Computed values

[r2SCAN+rVV10] Ag2SnAsTe4 [P2/m]: Bader partial charge averaged over Ag sites = 0.19 e, Bader partial charge averaged over Sn sites = 0.75 e, Bader partial charge averaged over As sites = 0.18 e, Bader partial charge averaged over Te sites = -0.33 e
[r2SCAN+D4] GaBr [Cmcm]: calculated density = 4.64 g/cm3, energy relative to competing phases = 122 meV atom⁻¹
[r²SCAN] Ca2SiO4 [C2/c]: hull distance = 52 meV atom⁻¹, E_coh = 6.16 eV atom⁻¹, calculated density = 3.03 g/cm3; vs expt.: Ca2SiO4 (β (larnite), P21/c): density = 3.31 g/cm³ (X-ray density)
[HISS] Ni4Cu3 [I4/mmm], +1.5% biaxial strain in the (001) plane: magnetic moment = 0.43 Bohr magnetons per atom
[r2SCAN+rVV10] amorphous 66.7SiO2·26.7La2O3·6.7B2O3 (remark: a learned potential made the glass; this method failed its lab check; its conductivities tend to be low): κAF(100 K) = 0.352 W m⁻¹ K⁻¹, κAF(150 K) = 0.456 W m⁻¹ K⁻¹, κAF(200 K) = 0.525 W m⁻¹ K⁻¹, κAF(250 K) = 0.574 W m⁻¹ K⁻¹, κAF(400 K) = 0.660 W m⁻¹ K⁻¹, κAF(500 K) = 0.691 W m⁻¹ K⁻¹
[HSE06] CdAl4Sb2As2Se [Pm]: direction-averaged hole mass mh (harmonic mean) = 0.265 m0, median energy of optical excitations = 4.674 eV
[r²SCAN] ordered CdSi0.5Ge0.5P0.5As1.5 [P1], at the lattice parameters of Zn2SiGePAs3: lowest zone-center optical phonon frequency (negative if imaginary) = 32.19 cm⁻¹
[r²SCAN] stannite Cu2MnSnSe4 [I-42m]: ratio of bulk to shear moduli (K/G) = 2.80, longitudinal sound velocity = 4.07 km/s, transverse wave speed cT = 2.00 km/s, mean acoustic wave velocity = 2.25 km/s, θ_Debye = 233 K, minimum lattice thermal conductivity = 0.54 W m⁻¹ K⁻¹
[r²SCAN] Ca4HgCdPb2 [R-3m]: ε2^inter(3 eV) = 10, ε2^inter(5 eV) = 5.1
[PBEsol] PbSn2ZnS4 [Cm]: direction-averaged hole mass mh (harmonic mean) = 0.370 m0, polycrystalline shear modulus in the Voigt-Reuss-Hill approximation = 18.16 GPa, polycrystalline Young's modulus (Hill) = 46.53 GPa, Poisson's ratio (Hill) = 0.281, longitudinal acoustic velocity (polycrystalline average) = 3.287 km/s
[r²SCAN] CaMgAuIn [Cmc21]: rigidity modulus = 26.9 GPa, Young's modulus = 69.7 GPa, lateral contraction ratio ν = 0.30, calculated density = 6.67 g/cm3, bulk modulus B = 56.7 GPa, elastic anisotropy index Aᵁ = 0.61
[r2SCAN's bands fitted to HSE06's (with spin-orbit coupling)] KHf2SbS6 [C2/m], temperature: 600, bands: hse06, carriers: electrons, doping: 21: SOC-included HSE06 gap of the input bands = 2.36 eV
[r2SCAN+rVV10] Cs4GeBr6 [R-3c]: basal-plane hole effective mass = 4.8 m0, c-axis hole mass mh,c = 16 m0
[r2SCAN+rVV10 with HSE06 band edges] SrCaSn(001)/tetragonal GeO2(101) heterojunction: valence-band edge of the film above that of the substrate = 3.40 eV, conduction-band edge of the film above that of the substrate = 0.269 eV
[r²SCAN] VW2Mo [F-43m]: electron–phonon coupling constant λ = 0.20, percentage of the electron-phonon coupling constant λ from the three lowest branches = 27 %, superconducting critical temperature Tc = 0.00 K, anisotropic Tc = 0.00 K, electronic heat capacity coefficient renormalised by electron-phonon coupling = 4.7 mJ/(K² mol of formula units), N(EF) for both spins = 0.42 per eV per atom
[r2SCAN+rVV10] I-42d CaGeN2(001) on I41/amd BaCu2O2(001): work of separation = 2.64 J/m², shortest interatomic distance across the interface = 1.85 Å, interface dipole = 0.86 eV